compound & space group & case & theory & result & experiment \\
\hline
rocksalt LaO & - & - & r²SCAN & mass per unit volume 7.54 g/cm3; ΔE vs. competing phases 13 meV/atom; E$_{coh}$ per atom 6.44 eV/atom; density of states at the Fermi level 0.52 per eV per atom & - \\
SrHfO$_{3}$ (strontium hafnium oxide) & Cmcm, orthorhombic & - & GGA-PBE & mass per unit volume 7.56 g/cm3; ΔE vs. competing phases 100 meV/atom; E$_{coh}$ per atom 6.71 eV/atom & SrHfO3 (perovskite): density 7.74 g/cm³ (from unit-cell volume) \\
KSn$_{2}$S$_{4}$ (potassium tin sulfide) & R$\bar{3}$m, rhombohedral & - & r2SCAN+rVV10 & mass per unit volume 3.58 g/cm3; ΔE vs. competing phases 47 meV/atom; E$_{coh}$ per atom 3.62 eV/atom; density of states at the Fermi level 0.33 per eV per atom & - \\
MoLiNS & Cm, monoclinic & - & r2SCAN+rVV10 & mass per unit volume 5.26 g/cm3; E$_{coh}$ per atom 4.82 eV/atom & - \\
Ba$_{2}$MgIrO$_{6}$ (barium magnesium iridium oxide) & Fm$\bar{3}$m, cubic & - & r²SCAN & mass per unit volume 7.38 g/cm3; ΔE vs. competing phases -65 meV/atom; E$_{coh}$ per atom 5.31 eV/atom & - \\
rhombohedral NaSc2InS4 & R-3m & - & r2SCAN+rVV10 & mass per unit volume 3.51 g/cm3; E$_{coh}$ per atom 4.84 eV/atom & - \\
Ti4NiBi2 & I4/mcm & - & r²SCAN & mass per unit volume 8.16 g/cm3; E$_{coh}$ per atom 4.33 eV/atom & - \\
CuFe$_{2}$Se$_{4}$ (copper iron selenide) & Pban, orthorhombic & - & r2SCAN+rVV10 & mass per unit volume 5.16 g/cm3; E$_{coh}$ per atom 3.82 eV/atom; density of states at the Fermi level 0.56 per eV per atom & - \\
Zn$_{2}$TeO$_{3}$Cl$_{2}$ & Pccn, orthorhombic & - & r2SCAN+D4 & mass per unit volume 4.10 g/cm3; ΔE vs. competing phases -20 meV/atom & - \\
Ca(SCN)2 & C2/c & - & r2SCAN+rVV10 & mass per unit volume 2.20 g/cm3; ΔE vs. competing phases 188 meV/atom; E$_{coh}$ per atom 5.30 eV/atom & - \\
Tb$_{3}$Pd$_{3}$Sb$_{4}$ (terbium palladium antimonide) & I$\bar{4}$3d, cubic & - & r²SCAN & mass per unit volume 9.12 g/cm3; density of states at the Fermi level 0.702 per eV per atom & - \\
Ni$_{4}$BeB (nickel beryllium boride) & P6$_{2}$22, hexagonal & - & r²SCAN & mass per unit volume 7.93 g/cm3; ΔE vs. competing phases 61 meV/atom; E$_{coh}$ per atom 5.02 eV/atom; density of states at the Fermi level 0.66 per eV per atom & - \\
AlKH$_{2}$F$_{2}$ & P4/mmm, tetragonal & - & r2SCAN+rVV10 & mass per unit volume 2.29 g/cm3; ΔE vs. competing phases 55 meV/atom; E$_{coh}$ per atom 3.78 eV/atom & - \\
Y$_{2}$C$_{2}$H$_{3}$ & C2/m, monoclinic & - & r²SCAN & mass per unit volume 4.46 g/cm3; ΔE vs. competing phases 91 meV/atom; E$_{coh}$ per atom 4.86 eV/atom; density of states at the Fermi level 0.21 per eV per atom & - \\
BaO$_{4}$H$_{2}$ & P$\bar{1}$, triclinic & - & r²SCAN & mass per unit volume 4.14 g/cm3; ΔE vs. competing phases 180 meV/atom; E$_{coh}$ per atom 3.79 eV/atom & BaO4H2 (phase not stated): density 4.19 g/cm³ (monoclinic, X-ray) \\
Ca-La-Sn compound CaLaSn & P6$_{3}$/mmc, hexagonal & - & r²SCAN & mass per unit volume 5.28 g/cm3; ΔE vs. competing phases 44 meV/atom; E$_{coh}$ per atom 3.80 eV/atom; density of states at the Fermi level 0.64 per eV per atom & - \\
CaMg$_{2}$GaN$_{3}$ (calcium magnesium gallium nitride) & R3m, rhombohedral & - & r²SCAN & mass per unit volume 3.70 g/cm3; ΔE vs. competing phases 80 meV/atom; E$_{coh}$ per atom 4.06 eV/atom & - \\
wurtzite GaN & P6$_{3}$mc, hexagonal & - & r²SCAN & mass per unit volume 6.11 g/cm3; ΔE vs. competing phases -645 meV/atom; E$_{coh}$ per atom 4.47 eV/atom & density 6.1 g/cm³ (wurtzite, 300 K), cohesive energy 203 kcal/mol (heat of atomisation at 298 K) \\
Mg2InNbO6 & R3 & - & r2SCAN+rVV10 & mass per unit volume 5.26 g/cm3; E$_{coh}$ per atom 5.75 eV/atom & - \\
PtBrCl & Pmn2$_{1}$, orthorhombic & - & r2SCAN+rVV10 & mass per unit volume 7.05 g/cm3; ΔE vs. competing phases 68 meV/atom; E$_{coh}$ per atom 3.35 eV/atom & - \\
Ge$_{2}$P$_{2}$S$_{6}$ & R$\bar{3}$, rhombohedral & - & r2SCAN+rVV10 & mass per unit volume 2.86 g/cm3; ΔE vs. competing phases 149 meV/atom; E$_{coh}$ per atom 3.53 eV/atom & - \\
MoNCl & C2/m & - & vdW-DF-cx & mass per unit volume 4.91 g/cm3; ΔE vs. competing phases 238 meV/atom; density of states at the Fermi level 0.50 per eV per atom & - \\
SrZnSbF & P4/nmm & - & GGA-PBEsol & mass per unit volume 5.732 g/cm3; average nearest-neighbour interatomic distance 2.608 Å; cell parameter a 4.271 Å; unit cell dimension c 9.333 Å; average nearest-neighbor distance at the 4-coordinate Sb site 2.714 Å & - \\
BaNiF$_{4}$ (barium nickel fluoride) & Cmc2$_{1}$, orthorhombic & - & r2SCAN+U & mass per unit volume 5.18 g/cm3 & - \\
Rb$_{2}$Te$_{5}$ (rubidium telluride) & C2/m, monoclinic & - & r²SCAN & mass per unit volume 4.74 g/cm3; ΔE vs. competing phases -20 meV/atom; E$_{coh}$ per atom 2.48 eV/atom & - \\
ScZrAs (scandium zirconium arsenide) & I4/mmm, tetragonal & - & r²SCAN & mass per unit volume 5.88 g/cm3; ΔE vs. competing phases 51 meV/atom; E$_{coh}$ per atom 5.25 eV/atom; density of states at the Fermi level 0.77 per eV per atom & - \\
ScOCl & P4/nmm, tetragonal & - & r²SCAN & mass per unit volume 3.20 g/cm3; ΔE vs. competing phases 90 meV/atom; E$_{coh}$ per atom 5.91 eV/atom & - \\
Sc-Ni-Be compound Sc$_{2}$Ni$_{6}$Be$_{11}$ & R$\bar{3}$m, rhombohedral & spin-paired calculation & r²SCAN & mass per unit volume 4.72 g/cm3; E$_{coh}$ per atom 4.42 eV/atom; density of states at the Fermi level 0.484 per eV per atom & - \\
Rb$_{2}$TlAuS$_{2}$ (rubidium thallium gold sulfide) & C2, monoclinic & - & r2SCAN+rVV10 & mass per unit volume 5.36 g/cm3; E$_{coh}$ per atom 3.15 eV/atom & - \\
LaLu2O4I & Cmcm & - & GGA-PBE & mass per unit volume 8.23 g/cm3; ΔE vs. competing phases 94 meV/atom; E$_{coh}$ per atom 6.45 eV/atom & - \\
titanite-type CaGe2O5 & C2/c & - & r²SCAN & mass per unit volume 4.83 g/cm3; ΔE vs. competing phases -10 meV/atom; E$_{coh}$ per atom 5.29 eV/atom & CaGe2O5 (phase not stated): density 4.86 g/cm³ \\
Bi$_{3}$TeI & R3m, rhombohedral & - & vdW-DF-cx & mass per unit volume 8.03 g/cm3; density of states at the Fermi level 0.02 per eV per atom & - \\